Calculated properties

Sr2Bi2O2Se3 (C2/m), H(i), in the growth that favours it most by r2SCAN with HSE06 band edges -> energy of defect formation with the Fermi level at the gap centre 0.82 eV
InAsS4 (I-4), Mo(As), in the growth that favours it most by r2SCAN+rVV10 with HSE06 band edges -> energy of defect formation with the Fermi level at the gap centre 1.69 eV
LaSb3O9 (Cmcm), N(O), site 8f at 0 0.16 0.62, in the growth that favours it most by r2SCAN with HSE06 band edges -> energy of defect formation with the Fermi level at the gap centre 3.97 eV
CaZn3O4 (calcium zinc oxide) (Cm), O(i), in the growth that favours it most by r2SCAN with HSE06 band edges (remark: further charges may be stable) -> energy of defect formation with the Fermi level at the gap centre 1.72 eV
PtS2 (platinum sulfide) (R-3m), Cr(Pt), in the growth that favours it most by r2SCAN+rVV10 with HSE06 band edges (remark: further charges may be stable) -> energy of defect formation with the Fermi level at the gap centre 0.57 eV
β-Y2Si2O7, Mg(Y), in the growth that favours it most by r2SCAN with HSE06 band edges (remark: further charges may be stable) -> energy of defect formation with the Fermi level at the gap centre 0.24 eV
P2TeS6 (R3), F(S), site 9b at 0 0.68 0.14, in the growth that favours it most by r2SCAN+rVV10 with HSE06 band edges -> energy of defect formation with the Fermi level at the gap centre 0.94 eV
Ruddlesden-Popper Sr2TiO4 (I4/mmm), O(i), in the growth that favours it most by r2SCAN with HSE06 band edges -> energy of defect formation with the Fermi level at the gap centre 1.90 eV